Formula & Space group & Theory & Result \\
\hline
Ca1 Ni1 Sn1 & P2$_{1}$/c, No. 14 & DFT-r2SCAN & nearest neighbours (Ni–Sn) 2.46 Å; nearest neighbours (Ca–Ni) 2.83 Å \\
C$_{38}$H$_{20}$F$_{12}$N$_{4}$O$_{4}$Pd$_{2}$ & P-1, No. 2 & r²SCAN+rVV10 & nearest neighbours (H–C) 1.08 Å; nearest neighbours (C–O) 1.26 Å; nearest neighbours (N–C) 1.32 Å; nearest neighbours (C–F) 1.33 Å; nearest neighbours (C–C) 1.38 Å; nearest neighbours (N–Pd) 2.00 Å \\
VCoPt6 & P4/mmm & DFT-r2SCAN & nearest neighbours (Pt–Pt) 2.72 Å; nearest neighbours (V–Pt) 2.73 Å; nearest neighbours (Co–Pt) 2.75 Å \\
H6 In1 N1 O6 P2 & P6$_{3}$mc, No. 186 & r²SCAN+rVV10 & nearest neighbours (N–H) 1.02 Å; nearest neighbours (H–P) 1.40 Å; nearest neighbours (P–O) 1.52 Å; nearest neighbours (In–O) 2.11 Å \\
orthorhombic calcium metagermanate perovskite & - & DFT-r2SCAN & nearest neighbours (Ge–O) 1.90 Å; nearest neighbours (Ca–O) 2.32 Å \\
C$_{13}$H$_{8}$CuN$_{4}$O$_{6}$ & P-1, No. 2 & r²SCAN+rVV10 & nearest neighbours (O–H) 0.98 Å; nearest neighbours (C–H) 1.08 Å; nearest neighbours (C–O) 1.22 Å; nearest neighbours (C–N) 1.33 Å; nearest neighbours (Cu–N) 1.96 Å \\
Al3 La5 Sr1 & P6$_{3}$/mcm, No. 193 & DFT-r2SCAN & nearest neighbours (La–Al) 3.15 Å; nearest neighbours (La–La) 3.56 Å; nearest neighbours (Sr–Sr) 3.56 Å \\
Nb1 Sb5 U3 & P6$_{3}$/mcm, No. 193 & r²SCAN+rVV10 & nearest neighbours (Nb–Sb) 2.89 Å; nearest neighbours (Sb–Sb) 3.06 Å; nearest neighbours (U–Sb) 3.14 Å \\
F6 Hf1 In2 & P-3m1, No. 164 & r²SCAN+rVV10 & nearest neighbours (Hf–F) 2.00 Å; nearest neighbours (In–F) 2.29 Å \\
O2 P2 S6 Sr3 & P-3m1, No. 164 & DFT-r2SCAN & nearest neighbours (P–O) 1.51 Å; nearest neighbours (P–S) 2.05 Å; nearest neighbours (Sr–O) 2.39 Å; nearest neighbours (Sr–S) 2.98 Å \\
Hf1 Li3 Se6 V2 & C2/m, No. 12 & DFT-r2SCAN & nearest neighbours (V–Se) 2.60 Å; nearest neighbours (Hf–Se) 2.65 Å; nearest neighbours (Li–Se) 2.71 Å \\
In1 Mg1 Rh1 Ti1 & P4mm, No. 99 & DFT-r2SCAN & nearest neighbours (Ti–Rh) 2.60 Å; nearest neighbours (Mg–Rh) 2.77 Å; nearest neighbours (Ti–In) 3.00 Å \\
Ca6 Mn1 O8 & Fm-3m, No. 225 & r²SCAN+U & nearest neighbours (Mn–O) 1.97 Å; nearest neighbours (Ca–O) 2.34 Å \\
La3 N6 Ta1 Y2 & C2/m, No. 12 & DFT-r2SCAN & nearest neighbours (Ta–N) 2.19 Å; nearest neighbours (Y–N) 2.43 Å; nearest neighbours (La–N) 2.54 Å \\
Br4 Cs2 Yb1 & I4/mmm, No. 139 & r²SCAN+rVV10 & nearest neighbours (Yb–Br) 2.80 Å; nearest neighbours (Cs–Br) 3.55 Å \\
La2 P1 S1 & Pmmn, No. 59 & r²SCAN+rVV10 & nearest neighbours (La–P) 2.93 Å; nearest neighbours (La–S) 2.98 Å \\
C$_{2}$H$_{8}$NNaO$_{6}$P$_{2}$ & P-1, No. 2 & r²SCAN+rVV10 & nearest neighbours (O–H) 1.00 Å; nearest neighbours (N–H) 1.03 Å; nearest neighbours (C–H) 1.09 Å; nearest neighbours (C–N) 1.50 Å; nearest neighbours (P–O) 1.50 Å; nearest neighbours (Na–O) 2.24 Å \\
GaVSe3 & P21/m & r²SCAN+rVV10 & nearest neighbours (Ga–Se) 2.33 Å; nearest neighbours (V–Se) 2.42 Å \\
F10 O1 Sr2 V2 & Cmce, No. 64 & r²SCAN+U & nearest neighbours (V–O) 1.55 Å; nearest neighbours (V–F) 1.84 Å; nearest neighbours (Sr–F) 2.46 Å \\
VFe2Ni & P4/mmm & DFT-r2SCAN & nearest neighbours (Fe–Ni) 2.54 Å; nearest neighbours (V–Fe) 2.54 Å \\
Cu1 O7 P2 Sr1 & P2$_{1}$/c, No. 14 & r²SCAN+U & nearest neighbours (P–O) 1.51 Å; nearest neighbours (Cu–O) 1.92 Å; nearest neighbours (Sr–O) 2.50 Å \\
K2FeNpO6 & Fm-3m & r²SCAN+U & nearest neighbours (Np–O) 2.02 Å; nearest neighbours (Fe–O) 2.03 Å; nearest neighbours (K–O) 2.86 Å \\
K$_{4}$P$_{2}$S$_{6}$·4H$_{2}$O & P2$_{1}$/c, No. 14 & DFT-r2SCAN & nearest neighbours (H–O) 0.97 Å; nearest neighbours (P–S) 2.02 Å; nearest neighbours (K–O) 2.76 Å \\
Al2 In2 Mg7 & C2/m, No. 12 & DFT-r2SCAN & nearest neighbours (Al–Al) 2.88 Å; nearest neighbours (Mg–Mg) 2.89 Å; nearest neighbours (Mg–Al) 2.90 Å; nearest neighbours (Mg–In) 2.92 Å \\
Ag2 Bi1 Ga1 & R-3m, No. 166 & DFT-r2SCAN & nearest neighbours (Ag–Ga) 2.69 Å; nearest neighbours (Ag–Bi) 3.11 Å \\
Ca2 Cu4 Ga3 Sn1 & P-4m2, No. 115 & DFT-r2SCAN & nearest neighbours (Cu–Ga) 2.41 Å; nearest neighbours (Cu–Sn) 2.59 Å; nearest neighbours (Ca–Cu) 3.21 Å \\
Al3 La3 Ni1 Si2 & P-62m, No. 189 & DFT-r2SCAN & nearest neighbours (Ni–Al) 2.72 Å; nearest neighbours (Al–Si) 2.87 Å; nearest neighbours (La–Ni) 2.90 Å \\
Cl8 Na1 Pb2 Pu1 & P2/m, No. 10 & r²SCAN+rVV10 & nearest neighbours (Pu–Cl) 2.72 Å; nearest neighbours (Na–Cl) 2.77 Å; nearest neighbours (Pb–Cl) 2.79 Å \\
Ge2 O7 Sn2 & P-1, No. 2 & DFT-r2SCAN & nearest neighbours (Ge–O) 1.71 Å; nearest neighbours (Sn–O) 1.98 Å \\
Pd7PtAg4 & P-1 & DFT-r2SCAN & nearest neighbours (Pd–Pd) 2.75 Å; nearest neighbours (Pd–Ag) 2.76 Å; nearest neighbours (Ag–Ag) 2.77 Å; nearest neighbours (Pd–Pt) 2.77 Å \\
In1 Ir1 Rh1 Zr1 & F-43m, No. 216 & DFT-r2SCAN & nearest neighbours (Rh–In) 2.81 Å; nearest neighbours (Zr–Ir) 2.81 Å; nearest neighbours (Zr–Rh) 2.81 Å \\
Mo3 Nb4 Ta4 & C2/m, No. 12 & DFT-r2SCAN & nearest neighbours (Nb–Mo) 2.74 Å; nearest neighbours (Ta–Mo) 2.76 Å \\